Calculated properties

Q: What does r²SCAN+rVV10 shifted to the HSE06 gap give for monoclinic Tl4SiS4 (Cc)?
A: The n(0) is 2.71, the high-frequency dielectric constant ε_∞ is 7.37, the real part of the complex refractive index at 589 nm is 3.01, the double refraction at long wavelengths is 0.110, the birefringence at 589 nm is 0.163 and the direct optical absorption onset E_onset at 1 μm⁻¹ is 2.72 eV.

Q: What does r²SCAN shifted to the HSE06 gap give for cubic Fr2HgF6 (Fm-3m)?
A: The n(0) is 1.71, the high-frequency dielectric constant ε_∞ is 2.92, the real part of the complex refractive index at 589 nm is 1.79, the direct optical absorption onset E_onset at 1 μm⁻¹ is 2.66 eV, the computed absorption onset relative to the band gap is 0.08 eV and the direct optical absorption onset E_onset at 10 μm⁻¹ is 3.68 eV.

Q: What does r²SCAN+U+rVV10 shifted to the HSE06 gap give for triclinic MnC6O6N2H6S2F6 (P-1)?
A: The n(0) is 1.55, the high-frequency dielectric constant ε_∞ is 2.39, the real part of the complex refractive index at 589 nm is 1.56, the double refraction at long wavelengths is 0.156, the birefringence at 589 nm is 0.165 and the Abbe's number is 64.

Task: estimate the r²SCAN+U shifted to the HSE06 gap result for K3Co(NO2)6 (Fm-3).
Answer: n(0) 1.77, high-frequency dielectric constant ε_∞ 3.14, real part of the complex refractive index at 589 nm 1.82, Abbe's number 20, direct optical absorption onset E_onset at 1 μm⁻¹ 4.57 eV and computed absorption onset relative to the band gap 0.02 eV
In experiments on it, the refractive index is 1.723.